First-principles data

At the DFT-r2SCAN level, LaY3Sb3Bi in Immm, #71 shows a ρ_calc of 6.408 g/cc, a mean nearest-neighbor separation of 3.126 angstrom, a lattice parameter a of 6.335 angstrom, a b lattice parameter of 6.342 angstrom, a unit cell dimension c of 12.64 angstrom and an average distance from La to its 6 nearest neighbors of 3.187 angstrom.
At the DFT-r2SCAN level, Ta4Ga3Al in Pmm2 shows a ρ_calc of 12.27 g/cc, a mean nearest-neighbor separation of 2.524 angstrom, a lattice parameter a of 3.473 angstrom, a b lattice parameter of 3.763 angstrom, a unit cell dimension c of 9.939 angstrom and a ⟨dNN⟩ (Ta site, 7-fold coordination) of 2.745 angstrom.